PBEsol run on TiCoSi (P-62m) finished: cell volume = 113.1 Å³, number of formula units Z = 3
r2SCAN+rVV10 run on Hf₂Te₃ (P6₃/mmc) finished: unit cell volume = 289.1 Å³, number of atoms in the cell = 10, volume per atom = 28.91 Å³
BEEF-vdW run on CuBeSe₂ (I4̄2d) finished: unit cell volume (Z = 4) = 311.7 Å³
r2SCAN+rVV10 run on GeBrCl (Pnma) finished: unit cell volume (Z = 4) = 325.6 Å³
r2SCAN run on BaMgTe2 (P4/mmm) finished: cell volume = 147.0 Å³, number of atoms in the cell = 4
r2SCAN+rVV10 run on Ba₂MnNpS₅ (Cmc2₁) finished: cell volume (Z = 4) = 941.0 Å³, volume per atom = 26.14 Å³
PBEsol run on Pd5Ni (C2/m) finished: volume of the conventional unit cell (Z = 2) = 167.9 Å³, volume per atom = 13.99 Å³
PBEsol run on rock-salt PbSe finished: conventional cell volume = 227.5 Å³, number of formula units Z = 4